Task: estimate the r2SCAN+D4 result for the (0 1 0) surface plane of orthorhombic Sb [Imma].
Answer: specific surface energy 0.38 J/m2

Q: What does r2SCAN give for cubic Cs2MnFe(CN)6 [Fm-3m]?
A: The closest C–N contact distance is 1.17 Å, the closest Fe–C contact distance is 1.88 Å, the closest Mn–N contact distance is 2.20 Å and the closest Cs–N contact distance is 3.73 Å.

Task: estimate the r2SCAN+rVV10 result for cubic Fr2TlCuBr6 [Fm-3m].
Answer: EFG V_zz (Fr) 0.00 ×10²¹ V/m², EFG V_zz (Tl) 0.00 ×10²¹ V/m², EFG V_zz (Cu) 0.00 ×10²¹ V/m², EFG V_zz (Br) 37.7 ×10²¹ V/m², bromine electric field gradient (EFG) asymmetry parameter 0.00 and modulus of the bromine nuclear quadrupole coupling e²Qq/h 281 MHz

Task: estimate the PET-OMAD-S (machine-learned potential) result for TiSiGe [P2/c] (-1.5% biaxial strain in the (010) plane).
Answer: strain-induced change in total energy 5.648 meV/atom and average in-plane stress (σ_xx + σ_yy)/2 (tensile > 0) -4.261 GPa

Task: estimate the r2SCAN+U result for perovskite-type CdVO3.
Answer: energy above hull (E_hull) 45 meV/atom and mass per unit volume 6.58 g/cm³

Q: What does r2SCAN give for monoclinic Cs3LaY2S6 [Cm] (remark: doubtful)?
A: The effective mass of electrons is 0.61 mₑ.

Q: What does HSE06 give for TiCoAg [I4mm] (remark: doubtful: differences from other cells or methods may come from unequal k-meshes, smearings or other settings)?
A: The lowest zone-centre optic mode frequency (negative when imaginary) is 147.5 cm^-1.

Q: What does HSE06 with spin-orbit coupling where it matters, averaged at 300 K, over all directions give for tetragonal CaCdSi2As4 [I-4] (carriers: holes)?
A: The avg. m_h* at the HSE06 level is 0.25 mₑ.